MACE-MPA-0 (machine-learned potential) predicts that FeRh2Co (space group I-4m2) has a unit cell volume (Z = 2) of 104.7 Å³ and a volume per atom of 13.09 Å³.

DFT (LDA) predicts that HfTiZrSn (space group P4mm, No. 99) has a unit cell volume of 78.51 Å³ and a number of atoms in the cell of 4.

PET-OMat-S (machine-learned potential) gives Hf4CoMg (space group P4/mmm) a conventional cell volume of 121.6 Å³, a number of atoms in the cell of 6 and a volume per atom of 20.27 Å³.

PET-OMAD-S (machine-learned potential) predicts that HfZr2As4 (space group I-42d) has a conventional cell volume (28 atoms) of 526.8 Å³.

DFT-r2SCAN predicts that Ag₃RhHfO₅ (space group C2/m, No. 12) has a conventional cell volume of 588.4 Å³ and a number of formula units Z of 4.

PET-MAD-S 1.6 (machine-learned potential) gives CuS (space group P63/mmc) a unit cell volume of 58.25 Å³, a number of formula units Z of 2 and a volume per atom of 14.56 Å³.

DFT-r2SCAN predicts that ZnPbHg₄S₂Se₄ (space group Cm, No. 8) has a unit cell volume (Z = 2) of 679.9 Å³.

DFT-PBE gives zirconium diarsenide (space group Pnma, No. 62) a conventional cell volume of 232.9 Å³ and a number of formula units Z of 4.

SevenNet-l3i5 (machine-learned potential) gives HfSnO₄ (space group C2/c, No. 15) a volume of the unit cell of 281.3 Å³, a number of formula units Z of 4 and a volume per atom of 11.72 Å³.

r2SCAN+D3(BJ) predicts that ordered MoS₀.₅SeTe₀.₅ (space group Pm, No. 6) has a unit cell volume (12 atoms) of 251.9 Å³.

DFT-r2SCAN predicts that Y₉Mg₄Pt (space group P6₃/mmc, No. 194) has a conventional cell volume of 810.3 Å³, a number of atoms in the cell of 28 and a volume per atom of 28.94 Å³.

MACE-MPA-0 (machine-learned potential) gives diamond-cubic germanium (space group Fd3̄m, No. 227) a unit cell volume (8 atoms) of 187.1 Å³ and a volume per atom of 23.38 Å³.

DFT-HSE06 gives β-CoGa a unit cell volume of 22.88 Å³ and a number of atoms in the cell of 2.

DFT-PBEsol predicts that rock-salt LiCl (space group Fm-3m) has a unit cell volume of 129.6 Å³, a number of atoms in the cell of 8 and a volume per atom of 16.20 Å³.

DFT-HSE06 predicts that TiTaCr (space group Imma, No. 74) has a volume of the unit cell of 182.0 Å³, a number of atoms in the cell of 12 and a volume per atom of 15.17 Å³.

DFT (LDA) predicts that rutile-type iridium oxide has a unit cell volume (6 atoms) of 61.64 Å³.